First-principles data

| compound | symmetry | functional | result |
|---|---|---|---|
| MgPRh2 | Pnma, #62 | r2SCAN | volume of the unit cell 228.2 Å³; number of formula units Z 4 |
| Hg2SeTe | R3m, #160 | PBE | volume of the unit cell (hexagonal axes) 405.0 Å³; number of formula units Z 3; volume per atom 33.75 Å³ |
| B2Li3O6Sc | P-1, #2 | PBEsol | conventional cell volume 111.8 Å³; number of atoms in the cell 12; volume per atom 9.320 Å³ |
| Ca2O6SbY | R3, #146 | SevenNet-0 (machine-learned potential) | unit cell volume (hexagonal axes, Z = 3) 416.0 Å³ |
| Co2NiSb3 | P63/mcm | r2SCAN | unit cell volume 201.2 Å³; number of atoms in the cell 12 |
| Mo2S2SeTe | Cm | r2SCAN+D3(BJ) | volume of the conventional unit cell 495.3 Å³; number of formula units Z 4; volume per atom 20.64 Å³ |
| AlNbTa | I4mm, #107 | rVV10 | volume of the unit cell (6 atoms) 106.6 Å³ |
| Al3Ga3InN7 | Cm, #8 | PET-OMAD-S (machine-learned potential) | unit cell volume 322.1 Å³; number of atoms in the cell 28 |
| AsGaO4 | C2221, #20 | r2SCANh | conventional cell volume (Z = 4) 356.9 Å³; volume per atom 14.87 Å³ |
| CaCo2Sn2 | I4/mmm, #139 | r2SCAN+rVV10 | volume of the conventional unit cell 194.8 Å³; number of atoms in the cell 10 |
| GeSbZr6 | Pm-3, #200 | PBEsol | volume of the conventional unit cell 164.6 Å³; number of atoms in the cell 8 |
| AuTl | Pnma, #62 | r2SCAN+SOC | volume of the unit cell (8 atoms) 187.5 Å³ |
| HgW2Se4 | P-3m1 | r2SCAN+rVV10 | volume of the unit cell (Z = 1) 152.5 Å³ |
| AsGaSe2Te | R3m, #160 | optB88-vdW | unit-cell volume (hexagonal axes, 15 atoms) 383.7 Å³; volume per atom 25.58 Å³ |
| SrFe2O4 | Imma | SevenNet-l3i5 (machine-learned potential) | cell volume (Z = 4) 376.2 Å³; volume per atom 13.44 Å³ |
| AlGaNSb | Pmm2, #25 | PBEsol | volume of the conventional unit cell 72.90 Å³; number of atoms in the cell 4; volume per atom 18.23 Å³ |
| C3Ta2Ti | P-3m1, #164 | PET-MAD-S 1.6 (machine-learned potential) | volume of the unit cell (6 atoms) 64.80 Å³; volume per atom 10.80 Å³ |
| SnGeSeTe | P4mm | PBEsol | conventional cell volume 107.8 Å³; number of atoms in the cell 4 |
| BiO2 | C2/c, #15 | r2SCAN | volume of the unit cell (24 atoms) 343.9 Å³ |
| MgO2Zn | C2/m, #12 | rigid-ion Morse (force field) | volume of the unit cell 222.9 Å³; number of formula units Z 6 |
| Al4CeFe5 | R-3m, #166 | PBE | volume of the conventional unit cell (hexagonal axes) 386.4 Å³; number of formula units Z 3; volume per atom 12.88 Å³ |
| HgNO3 | P21, #4 | r2SCAN+rVV10 | unit-cell volume (Z = 8) 584.4 Å³ |
| CsPbIBr2 | Cmc21 | PBEsol | cell volume (20 atoms) 798.0 Å³ |
| AgAlS2 | Ama2, #40 | B1WC | unit cell volume (32 atoms) 664.8 Å³ |
| KMnS3Sc | Cmcm, #63 | r2SCAN | cell volume V (24 atoms) 553.4 Å³; volume per atom 23.06 Å³ |
| CoFe3Mn4Ni4Pd4 | P2/m, #10 | PET-OMat-S (machine-learned potential) | conventional cell volume 204.6 Å³; number of atoms in the cell 16; volume per atom 12.79 Å³ |
| CeOS2Sb | P21/m, #11 | r2SCAN+rVV10 | unit cell volume 205.1 Å³; number of formula units Z 2; volume per atom 20.51 Å³ |
| O6Pb2TiZr | Amm2, #38 | r2SCAN | volume of the conventional unit cell (20 atoms) 276.2 Å³; volume per atom 13.81 Å³ |
| BiO6PPb2 | P4/mmm, #123 | MACE-MPA-0 (machine-learned potential) | unit cell volume (Z = 1) 145.1 Å³ |
| NiSbAs | Cc | r2SCAN | unit cell volume (Z = 4) 245.2 Å³ |
| Ga15Ho8Sb | P-6m2, #187 | HSE06 | volume of the unit cell 502.1 Å³; number of atoms in the cell 24; volume per atom 20.92 Å³ |
| ZrSn3S3Se5 | Pm | PET-OMat-S+D3(BJ) (machine-learned potential) | unit cell volume (12 atoms) 292.4 Å³; volume per atom 24.36 Å³ |